Task: estimate the r²SCAN+D4 result for hexagonal Laves phase TaFe<sub>2</sub>.
Answer: unit cell volume (Z = 4) 161.0 Å³

Q: What does PET-MAD-S 1.6 (machine-learned potential) give for orthorhombic CsAlH<sub>4</sub>?
A: The unit cell volume is 469.1 Å³ and the number of atoms in the cell is 24.

Q: What does r²SCAN give for TaMoB<sub>4</sub> [P6/mmm]?
A: The cell volume is 53.52 Å³ and the number of formula units Z is 1.

Task: estimate the r²SCAN+rVV10 result for TeSe2 [C2].
Answer: unit-cell volume (6 atoms) 173.0 Å³